Simulation summary

InGaAlN₃ in P6₃mc was studied in PET-OMat-S (machine-learned potential) (remark: without LO-TO splitting), where its highest zone-center phonon equals 744 cm-1.

Cu₂MgO₄ in R3m was studied in r2SCAN (remark: without LO-TO splitting), where its highest zone-center phonon equals 671 cm-1.